DFT results

Crystal & Symmetry & Case & Theory & Result \\
\hline
ordered Si₀.₅Ge₀.₂₅Sn₀.₂₅ & Cm & uniaxial strain ∥ [010]: -1.5% & PET-OMAD-S (machine-learned potential) & strain energy per atom 1.562 meV atom⁻¹; tension-positive uniaxial stress -1.340 GPa \\
Cd₂ZnTe₃ & P3m1 & under biaxial strain of +0.5% in the (0001) plane & AM05 & strain energy per atom 0.339 meV atom⁻¹; average of the two in-plane principal stresses (tension taken as positive) 0.373 GPa \\